DFT results

tetragonal Sc6Co3RuNi2 (I4mm) | PBEsol (remark: another spin order may be lower) | net magnetic moment: 0.66 μB per formula unit
rhombohedral Ba2Sn(AsO4)2 (R-3m) | r2SCAN | total spin moment: 0.00 μB/formula unit
trigonal rubidium iron molybdate (P-3m1) | r2SCAN | net magnetic moment per formula unit: 0.00 μB
triclinic Cu16MnMo7O32 (P1) | r2SCAN | net moment: 1.00 μB/formula unit